{"compound": "RuRhCuGe", "space_group": "F-43m", "method": "r²SCAN", "shear modulus G [GPa]": 95.3, "elastic modulus [GPa]": 252, "transverse contraction ratio": 0.32, "ρ [g/cc]": 10.8, "modulus of hydrostatic compression [GPa]": 235, "universal anisotropy factor A_U": 0.21}
{"compound": "AlCu2La2", "space_group": "Immm", "method": "r²SCAN", "shear modulus G [GPa]": 15.9, "elastic modulus [GPa]": 43.7, "transverse contraction ratio": 0.37, "ρ [g/cc]": 6.38, "modulus of hydrostatic compression [GPa]": 51.3, "universal anisotropy factor A_U": 1.2}
{"compound": "AgLa2Si3", "space_group": "P-6m2", "method": "LDA", "shear modulus G [GPa]": 38, "elastic modulus [GPa]": 101}
{"compound": "PtGd3", "space_group": "Pnma", "method": "r²SCAN", "shear modulus G [GPa]": 23, "elastic modulus [GPa]": 60}
{"compound": "Ba3PdV4P8O32", "space_group": "P1", "method": "r2SCAN+U", "shear modulus G [GPa]": 38, "elastic modulus [GPa]": 93}
{"compound": "Bi2Au2Sb", "space_group": "R-3m", "method": "r2SCAN+rVV10", "shear modulus G [GPa]": 17.2, "elastic modulus [GPa]": 48.2, "transverse contraction ratio": 0.40, "ρ [g/cc]": 12.1, "modulus of hydrostatic compression [GPa]": 81.0, "universal anisotropy factor A_U": 16}
{"compound": "AgBSe2", "space_group": "Pna21", "method": "r²SCAN", "shear modulus G [GPa]": 25, "elastic modulus [GPa]": 68}
{"compound": "ScAuGa", "space_group": "P-62m", "method": "r²SCAN", "shear modulus G [GPa]": 60.3, "elastic modulus [GPa]": 154, "transverse contraction ratio": 0.28, "ρ [g/cc]": 9.48, "modulus of hydrostatic compression [GPa]": 114, "universal anisotropy factor A_U": 0.49}
{"compound": "Sc2LaO4", "space_group": "Fd-3m", "method": "r²SCAN", "shear modulus G [GPa]": 41.5, "elastic modulus [GPa]": 114, "transverse contraction ratio": 0.37, "ρ [g/cc]": 4.86, "modulus of hydrostatic compression [GPa]": 147, "universal anisotropy factor A_U": 1.8}
{"compound": "Ti3W6Co", "space_group": "P4/mmm", "method": "r²SCAN", "shear modulus G [GPa]": 107, "elastic modulus [GPa]": 278}
{"compound": "FeNb4Ta5", "space_group": "P4/mmm", "method": "r²SCAN", "shear modulus G [GPa]": 50.1, "elastic modulus [GPa]": 138, "transverse contraction ratio": 0.38, "ρ [g/cc]": 12.8, "modulus of hydrostatic compression [GPa]": 187, "universal anisotropy factor A_U": 0.04}
{"compound": "TaMgLaCaO6", "space_group": "Pc", "method": "r²SCAN", "shear modulus G [GPa]": 84, "elastic modulus [GPa]": 213}